First-principles data

DFT (r2SCAN) run on Mg2(SeO3)F2 [Pnma] finished: unit cell volume (Z = 4) = 375.7 Å³